First-principles data

Mg2LaAs2 in P-3m1 by GGA-PBEsol => cell volume V (5 atoms) 117.8 Å³
RbLiSnBr3Cl3 in P1 by AM05 => cell volume V (Z = 1) 304.4 Å³, volume per atom 33.82 Å³
Mg2SeS in P-4m2 by r2SCAN meta-GGA => cell volume V 97.28 Å³, number of formula units Z 1, volume per atom 24.32 Å³
RbScTe2 in P6_3/mmc by SevenNet-0 (machine-learned potential) => cell volume V 280.8 Å³, number of formula units Z 2, volume per atom 35.09 Å³
Pd3AgAuSn in Pm by r2SCAN meta-GGA => cell volume V (6 atoms) 99.36 Å³
Y6SnGeC2 in Fm-3m by r²SCAN+SOC => cell volume V 912.5 Å³, number of atoms in the cell 40, volume per atom 22.81 Å³
MgMo2O7 in Pa-3 by r2SCAN meta-GGA => cell volume V 713.2 Å³, number of formula units Z 4
Ba2Au6ZnGa in R-3m by PET-MAD-S 1.6 (machine-learned potential) => cell volume V (hexagonal axes, Z = 3) 726.5 Å³
Ga2BAs3 in P3m1 by GGA-PBE => cell volume V (6 atoms) 123.6 Å³, volume per atom 20.59 Å³
TaW2Ti in Imm2 by MACE-MPA-0 (machine-learned potential) => cell volume V (Z = 2) 133.1 Å³
HfNbV2N4 in P4/mmm by r2SCAN meta-GGA => cell volume V 82.82 Å³, number of formula units Z 1
CaBiO3 in P2_1/c by r2SCAN meta-GGA => cell volume V (Z = 4) 287.4 Å³, volume per atom 14.37 Å³
CaSnS3 in R-3 by r²SCAN+rVV10 => cell volume V (hexagonal axes, 30 atoms) 711.6 Å³, volume per atom 23.72 Å³
ZrW2C3 in Immm by r2SCAN meta-GGA => cell volume V (12 atoms) 133.5 Å³
SrMgCu2As2 in P-3m1 by PET-OMat-S (machine-learned potential) => cell volume V (Z = 1) 116.9 Å³
InSnO2 in R-3m by r2SCAN meta-GGA => cell volume V (hexagonal axes, Z = 3) 189.5 Å³
Si28C3N in I-43m by B3LYP => cell volume V 1133 Å³, number of formula units Z 2
MgZnS2 in Pmc21 by r2SCAN meta-GGA => cell volume V (8 atoms) 169.0 Å³
NbV5C2As2 in Amm2 by PET-OMat-S (machine-learned potential) => cell volume V 252.8 Å³, number of formula units Z 2
VNi6Bi in P4/mmm by GGA-PBEsol => cell volume V (Z = 1) 97.01 Å³
LaScZnAl in F-43m by r2SCAN meta-GGA => cell volume V (16 atoms) 371.0 Å³
Al7P6As in Cm by r²SCAN+D3(BJ)-ATM => cell volume V 578.5 Å³, number of atoms in the cell 28
hexagonal diamond Sn by PBE+D3(BJ) => cell volume V 141.4 Å³, number of atoms in the cell 4
Sr2Ga3Al in Cm by r²SCAN+SOC => cell volume V (12 atoms) 284.8 Å³
Pt6CoPdSi8 in Pm by GGA-PBE => cell volume V 237.5 Å³, number of formula units Z 1, volume per atom 14.84 Å³
Sr2Ca2Sb2O in I4/mmm by r²SCAN+rVV10 => cell volume V 383.5 Å³, number of formula units Z 2, volume per atom 27.39 Å³
Ta5Mo2 in I4/mmm by EAM (force field) => cell volume V 241.5 Å³, number of formula units Z 2
Gd2CuGa3 in P3m1 by r2SCAN meta-GGA => cell volume V (Z = 1) 121.2 Å³, volume per atom 20.20 Å³
TiO2 in P3_121 by GGA-PBEsol => cell volume V (Z = 3) 176.9 Å³, volume per atom 19.65 Å³
LaIrSn3 in I4mm by r2SCAN meta-GGA => cell volume V (Z = 2) 252.7 Å³
SnGe in P-6m2 by GFN1-xTB (tight binding) => cell volume V 229.8 Å³, number of formula units Z 4, volume per atom 28.72 Å³
Mn2FeGaC in P4/mmm by GGA-PBE => cell volume V 54.35 Å³, number of atoms in the cell 5